PET-OMat-S+D3(BJ) (machine-learned potential) predicts that B3 AlAs has a unit cell volume of 182.3 Å³ and a number of formula units Z of 4.

r2SCAN0 gives β-MgMoO<sub>4</sub> a volume of the unit cell (48 atoms) of 630.2 Å³.

PET-OMAD-S (machine-learned potential) gives TaW<sub>2</sub>CN<sub>2</sub> [P-6m2, No. 187] a cell volume of 62.06 Å³ and a number of atoms in the cell of 6.

r²SCAN gives Zr2CdIn [Cmmm] a volume of the conventional unit cell (Z = 2) of 173.1 Å³.

PBEsol gives CdMgSe2 [Pmc21] a volume of the unit cell of 217.4 Å³ and a number of formula units Z of 2.

r²SCAN predicts that Ca<sub>2</sub>Co<sub>6</sub>P<sub>5</sub> [I4/mmm, No. 139] has a volume of the unit cell of 344.8 Å³ and a number of formula units Z of 2.

MACE-MPA-0+D3(BJ) (machine-learned potential) gives Bi<sub>2</sub>Te<sub>2</sub>S [R-3m, No. 166] a unit cell volume (hexagonal axes) of 464.0 Å³, a number of atoms in the cell of 15 and a volume per atom of 30.93 Å³.

PBEsol predicts that Pd<sub>3</sub>Zn [Fm-3m, No. 225] has a volume of the unit cell (Z = 4) of 229.5 Å³ and a volume per atom of 14.34 Å³.